Calculated properties

a photodiode's simulation (drift-diffusion, with HSE06's gap and AMSET on r2SCAN's bands) run on MgSn2O5 in P-1, wavelength: 266, thickness: 1000, diameter: 30, bias: 2, gap: HSE06, bands: semilocal finished: bandwidth (BW) as a photodiode = 17.74 GHz, quantum efficiency η at λ = 266 nm = 100 %, bandwidth-efficiency product (BEP) = 17.71 GHz, saturation current density J_sat = 2017.2 A/cm²
a photodiode's simulation (drift-diffusion from r2SCAN+rVV10 and HSE06, with an input set by hand) run on chalcopyrite AlCuTe₂, wavelength: 580, thickness: 600, diameter: 10, bias: 0.5, gap: HSE06, bands: semilocal, shift: -0.27 (remark: with an input set by hand) finished: bandwidth (BW) as a photodiode = 41.29 GHz, quantum efficiency η at λ = 580 nm = 79 %, bandwidth-efficiency product (BEP) = 32.46 GHz, saturation current density J_sat = 8181.8 A/cm²